Calculated properties

[DFT (r2SCAN)] D022 Mn3Ge: R(450 nm) = 49 %, R(550 nm) = 52 %, R(633 nm) = 54 %, R(650 nm) = 54 %
[DFT (r2SCAN)] Ga1 Pr2 in No. 62: R(450 nm) = 57 %, R(550 nm) = 57 %, R(633 nm) = 56 %, R(650 nm) = 56 %
[DFT (r2SCAN)] Ca2 Ni5 Zn5 in No. 47: R(450 nm) = 46 %, R(550 nm) = 57 %, R(633 nm) = 63 %, R(650 nm) = 64 %
[DFT (r2SCAN)] Ir1 La2 Zn5 in No. 63: R(450 nm) = 54 %, R(550 nm) = 59 %, R(633 nm) = 63 %, R(650 nm) = 63 %
[DFT (r2SCAN)] Ca2 In1 Ni2 in No. 71: R(450 nm) = 54 %, R(550 nm) = 55 %, R(633 nm) = 59 %, R(650 nm) = 58 %
[DFT (r2SCAN)] Cr1 Pd3 S4 in No. 215: R(450 nm) = 40 %, R(550 nm) = 35 %, R(633 nm) = 37 %, R(650 nm) = 39 %
[DFT (r2SCAN)] B4 Mo2 Nb1 Ta1 in No. 38: R(450 nm) = 47 %, R(550 nm) = 51 %, R(633 nm) = 54 %, R(650 nm) = 55 %
[DFT (r2SCAN)] Sc3Ir in Immm: R(450 nm) = 43 %, R(550 nm) = 49 %, R(633 nm) = 51 %, R(650 nm) = 51 %
[DFT (r2SCAN)] Mg3 Pd2 Sn2 in No. 12: R(450 nm) = 60 %, R(550 nm) = 59 %, R(633 nm) = 60 %, R(650 nm) = 60 %
[r2SCAN+rVV10] Bi2 Fe1 Gd6 in No. 189: R(450 nm) = 42 %, R(550 nm) = 41 %, R(633 nm) = 42 %, R(650 nm) = 42 %
[DFT (r2SCAN)] Au3 La4 Rh1 in No. 25: R(450 nm) = 43 %, R(550 nm) = 49 %, R(633 nm) = 55 %, R(650 nm) = 55 %
[DFT (r2SCAN)] Ac1 N1 Rh1 Si1 in No. 129: R(450 nm) = 30 %, R(550 nm) = 27 %, R(633 nm) = 23 %, R(650 nm) = 23 %
[DFT (r2SCAN)] In3 Mg3 Ni1 Pt2 in No. 189: R(450 nm) = 57 %, R(550 nm) = 68 %, R(633 nm) = 71 %, R(650 nm) = 71 %
[DFT (r2SCAN)] Pt12 Si7 Y2 in No. 147: R(450 nm) = 44 %, R(550 nm) = 47 %, R(633 nm) = 53 %, R(650 nm) = 54 %
[DFT (r2SCAN)] Ir1 Nb4 Rh3 in No. 47: R(450 nm) = 62 %, R(550 nm) = 62 %, R(633 nm) = 58 %, R(650 nm) = 58 %
[DFT (r2SCAN)] Sr2Ni2Zn15 in R-3m: R(450 nm) = 65 %, R(550 nm) = 67 %, R(633 nm) = 68 %, R(650 nm) = 68 %
[DFT (r2SCAN)] Ti3AgC in Cmcm: R(450 nm) = 42 %, R(550 nm) = 48 %, R(633 nm) = 51 %, R(650 nm) = 52 %
[DFT (r2SCAN)] Ca1 Mg2 in No. 139: R(450 nm) = 77 %, R(550 nm) = 79 %, R(633 nm) = 79 %, R(650 nm) = 78 %
[DFT (r2SCAN)] La1 Pd2 Sc1 Zn2 in No. 164: R(450 nm) = 43 %, R(550 nm) = 50 %, R(633 nm) = 62 %, R(650 nm) = 63 %
[DFT (r2SCAN)] Co1 Ga1 La1 in No. 14: R(450 nm) = 47 %, R(550 nm) = 50 %, R(633 nm) = 50 %, R(650 nm) = 50 %
[DFT (r2SCAN)] Au2 Mg7 in No. 164: R(450 nm) = 77 %, R(550 nm) = 80 %, R(633 nm) = 81 %, R(650 nm) = 81 %
[DFT (r2SCAN)] YAu8In2 in C2/m: R(450 nm) = 59 %, R(550 nm) = 65 %, R(633 nm) = 65 %, R(650 nm) = 64 %
[DFT (r2SCAN)] Ba1 Nb4 O6 in No. 123: R(450 nm) = 31 %, R(550 nm) = 44 %, R(633 nm) = 42 %, R(650 nm) = 41 %
[DFT (r2SCAN)] SrRhPdAs2 in I-4m2: R(450 nm) = 36 %, R(550 nm) = 47 %, R(633 nm) = 53 %, R(650 nm) = 55 %
[DFT (r2SCAN)] Sc5MgAl4 in P4/mmm: R(450 nm) = 55 %, R(550 nm) = 61 %, R(633 nm) = 61 %, R(650 nm) = 61 %
[r2SCAN+rVV10] Ag1 Se3 Te2 in No. 71: R(450 nm) = 75 %, R(550 nm) = 72 %, R(633 nm) = 70 %, R(650 nm) = 70 %
[DFT (r2SCAN)] Ga1 Y1 in No. 221: R(450 nm) = 65 %, R(550 nm) = 61 %, R(633 nm) = 62 %, R(650 nm) = 62 %
[DFT (r2SCAN)] Sc3Zr2TiN6 in C2/m: R(450 nm) = 15 %, R(550 nm) = 21 %, R(633 nm) = 68 %, R(650 nm) = 71 %
[DFT (r2SCAN)] Ba3 Rh4 Si16 in No. 139: R(450 nm) = 49 %, R(550 nm) = 49 %, R(633 nm) = 53 %, R(650 nm) = 54 %
[DFT (r2SCAN)] S4 Sr1 Y3 in No. 65: R(450 nm) = 7 %, R(550 nm) = 60 %, R(633 nm) = 79 %, R(650 nm) = 81 %
[DFT (r2SCAN)] As2 Cu1 Sc1 in No. 129: R(450 nm) = 50 %, R(550 nm) = 49 %, R(633 nm) = 53 %, R(650 nm) = 53 %
[DFT (r2SCAN)] Al4 Ba3 Zn1 in No. 59: R(450 nm) = 49 %, R(550 nm) = 52 %, R(633 nm) = 51 %, R(650 nm) = 52 %